Calculated properties

The (010) facet of Ca2RhGeSn [C2/m, monoclinic] (film thickness 8.8 Å) was studied in HSEsol, where its near-Fermi-level density of states (DOS, window half-width ≈ 0.2 eV) equals 0.315 states/eV per atom. Within DFT (PBEsol), W2NbSi6 [Fmmm, orthorhombic] is found to have a near-Fermi-level density of states (DOS, window half-width ≈ 0.2 eV) of 0.273 states/eV per atom, a Voigt–Reuss–Hill shear modulus of 170.8 GPa, an E_Hill of 405.1 GPa, a Poisson's ratio (Voigt–Reuss–Hill average) of 0.186, a longitudinal acoustic velocity (polycrystalline average) of 7.228 km s⁻¹ and a transverse acoustic velocity v_T in polycrystalline form of 4.490 km s⁻¹. Ti6In2N [P-3m1, trigonal] was studied in DFT (LDA), where its near-Fermi-level density of states (DOS, window half-width ≈ 0.2 eV) equals 1.273 states/eV per atom. The (110) facet of HfZr2Ag [P4/mmm, tetragonal] (film thickness 11.1 Å) was studied in DFT (r2SCAN) (remark: doubtful), where its near-Fermi-level density of states (DOS, window half-width ≈ 0.2 eV) equals 1.181 states/eV per atom. CuSiP2 [I-42d, tetragonal] (uniaxial strain ε = -3.6% along [100]) was studied in DFT (LDA), where its near-Fermi-level density of states (DOS, window half-width ≈ 0.2 eV) equals 0.504 states/eV per atom. Within hybrid DFT (HSE06), the (001) facet of La2PdIn2 [C2/m, monoclinic] (film thickness 11.3 Å) is found to have a near-Fermi-level density of states (DOS, window half-width ≈ 0.2 eV) of 0.749 states/eV per atom. Within DFT (PBEsol), CaRh2TlSn [I4mm, tetragonal] (P = 5 GPa) is found to have a near-Fermi-level density of states (DOS, window half-width ≈ 0.2 eV) of 0.413 states/eV per atom. Within DFT (r2SCAN), Ti2Rh [I4/mmm, tetragonal] (uniaxial strain ε = -2% along [001]) is found to have a near-Fermi-level density of states (DOS, window half-width ≈ 0.2 eV) of 0.448 states/eV per atom, an average electron speed at the Fermi level of 4.165 10⁵ m/s, an elastic strain energy of 3.704 meV atom⁻¹ and a uniaxial stress (tension positive) of -3.943 GPa. IrRh2NiAl4 [R-3m, rhombohedral] was studied in DFT (PBEsol), where its near-Fermi-level density of states (DOS, window half-width ≈ 0.2 eV) equals 0.646 states/eV per atom. Within r2SCAN+rVV10, Sc2CoSi2 [P4/mbm, tetragonal] is found to have a near-Fermi-level density of states (DOS, window half-width ≈ 0.2 eV) of 0.687 states/eV per atom. Within DFT (r2SCAN), a (11-20)-cut slab of Pt2Ag (parent-cubic {110} orientation, thickness of about 12 Å, with replacement of the outermost silver by lithium) is found to have a near-Fermi-level density of states (DOS, window half-width ≈ 0.2 eV) of 1.062 states/eV per atom. Within rev-vdW-DF2, MgHf2Pt4Zn [R-3m] (+1.2% uniaxial strain along [0001]) is found to have a near-Fermi-level density of states (DOS, window half-width ≈ 0.2 eV) of 0.500 states/eV per atom.